First-principles data

Zr5Ti2In5 (space group C2/m) by r²SCAN -> energy above hull 74 meV/atom, cohesive energy 4.45 eV/atom, states at Fermi level 0.48 per eV per atom, unenhanced Sommerfeld coefficient 13.7 mJ/(mol K²), density 7.23 g/cm³
AlCo2Si, thin (110)-oriented layer, about 8 Å thick, orientation given in the ordered crystal's axes, with zinc in place of the outermost aluminum by PBEsol+DMFT -> electronic heat capacity coefficient γ 17.320 mJ/(mol K²)
Ta3S2 (space group Aem2) by r²SCAN -> energy above hull 0.0 meV/atom, cohesive energy 6.84 eV/atom, states at Fermi level 0.07 per eV per atom, unenhanced Sommerfeld coefficient 0.85 mJ/(mol K²), density 11 g/cm³, formation energy with spin-orbit coupling -0.881 eV/atom
Cu4PtZr (space group F-43m, cubic) by r²SCAN -> energy above hull 0.0 meV/atom, cohesive energy 4.92 eV/atom, states at Fermi level 0.24 per eV per atom, unenhanced Sommerfeld coefficient 3.48 mJ/(mol K²), density 11.16 g/cm³, formation energy with spin-orbit coupling -0.429 eV/atom
Cu3PtY3 (space group Imm2, orthorhombic) by r²SCAN -> energy above hull 80 meV/atom, cohesive energy 4.75 eV/atom, states at Fermi level 0.73 per eV per atom, unenhanced Sommerfeld coefficient 12.04 mJ/(mol K²), density 7.45 g/cm³, formation energy with spin-orbit coupling -0.497 eV/atom
Pd3NiSi4 (space group P2_1/m, monoclinic) by r²SCAN -> vibrational entropy (50 K) 15.2 J/(mol K), vibrational entropy (100 K) 61.6 J/(mol K), vibrational entropy (200 K) 152.8 J/(mol K), vibrational entropy (298 K) 221.6 J/(mol K), vibrational entropy (600 K) 352.8 J/(mol K), vibrational entropy (1000 K) 453.6 J/(mol K)
scheelite-type NaIO4 by r²SCAN -> isochoric heat capacity (50 K) 28.2 J/(mol K), isochoric heat capacity (100 K) 63.6 J/(mol K), isochoric heat capacity (200 K) 98.4 J/(mol K), isochoric heat capacity (298 K) 115.8 J/(mol K), isochoric heat capacity (600 K) 138.0 J/(mol K), isochoric heat capacity (1000 K) 145.2 J/(mol K)
Sc4FeCo3 (space group Fmmm) by PBEsol+DMFT -> electronic heat capacity coefficient γ 12.656 mJ/(mol K²)
Pd3Rh2Sc4 (space group P-3m1, trigonal) by r²SCAN -> energy above hull 104 meV/atom, cohesive energy 5.25 eV/atom, states at Fermi level 0.52 per eV per atom, unenhanced Sommerfeld coefficient 11.07 mJ/(mol K²), density 7.71 g/cm³
Ni3Pt2Pd3 (space group R3m, rhombohedral) by PBEsol+DMFT -> electronic heat capacity coefficient γ 73.584 mJ/(mol K²)
Co5Fe2Ge (space group Pbam, orthorhombic) by r²SCAN -> energy above hull 97 meV/atom, cohesive energy 4.67 eV/atom, states at Fermi level 0.57 per eV per atom, unenhanced Sommerfeld coefficient 10.72 mJ/(mol K²), density 8.74 g/cm³
AuSc2 (space group Pnma, orthorhombic), element: Au by PBEsol, harmonic -> ratio of the lowest phonon gap's upper edge to its lower (1 if there is no gap) by PBEsol 1.22, zero-point energy by PBEsol 28.3 meV per atom, vibrational entropy at 298 K by PBEsol 109.5 J/(mol K), mean frequency of Au's vibrations by PBEsol 82 cm⁻¹, mean force constant of Au by PBEsol 96 N/m, root-mean-square displacement of Au along one axis at 0 K by PBEsol 0.0348 Å
NiRu2Ga3 (space group P4/mmm) by r²SCAN -> energy above hull 44 meV/atom, cohesive energy 4.66 eV/atom, states at Fermi level 0.47 per eV per atom, unenhanced Sommerfeld coefficient 6.72 mJ/(mol K²), density 9.99 g/cm³
Ti4Zr2N3S3 (space group C2/c, monoclinic) by r²SCAN -> energy above hull 113 meV/atom, cohesive energy 6.20 eV/atom, states at Fermi level 0.44 per eV per atom, unenhanced Sommerfeld coefficient 12.4 mJ/(mol K²), density 5.38 g/cm³
WTiZr (space group Imma, orthorhombic) by r²SCAN -> energy above hull 87 meV/atom, cohesive energy 6.09 eV/atom, states at Fermi level 1.26 per eV per atom, unenhanced Sommerfeld coefficient 8.94 mJ/(mol K²), density 9.61 g/cm³, formation energy with spin-orbit coupling 0.025 eV/atom
Sr3Cu4Ga4 (space group I-43m) by r²SCAN -> energy above hull 69 meV/atom, cohesive energy 3.24 eV/atom, states at Fermi level 0.56 per eV per atom, unenhanced Sommerfeld coefficient 14.5 mJ/(mol K²), density 5.82 g/cm³